SOGGA run on ordered Mg₀.₂₅Cd₀.₇₅O (Cmmm, no. 65) finished: unit-cell volume (16 atoms) = 194.1 Å³
PBEsol run on half-Heusler TiNiSn (F-43m) finished: unit-cell volume = 202.1 Å³, number of atoms in the cell = 12, volume per atom = 16.84 Å³
WC run on CsCl-type zinc monoxide finished: unit-cell volume = 18.53 Å³, number of formula units Z = 1
r2SCAN run on SrCaRh₃Mg intermetallic (R3m, no. 160) finished: unit-cell volume (hexagonal axes) = 347.2 Å³, number of formula units Z = 3
rev-vdW-DF2 run on Al₂Sn₄O₁₁ (aluminum tin oxide) (P-1, no. 2) finished: unit-cell volume = 216.3 Å³, number of atoms in the cell = 17
PBEsol run on Cs₂As₃ (cesium arsenide) (Fmmm, no. 69) finished: unit-cell volume (Z = 8) = 1552 Å³, volume per atom = 38.79 Å³
PBEsol run on SrPt₄In intermetallic (F-43m, no. 216) finished: unit-cell volume (Z = 4) = 444.0 Å³
r2SCAN run on LaPt₂Sn₂ intermetallic (P4/nmm, no. 129) finished: unit-cell volume (Z = 2) = 227.6 Å³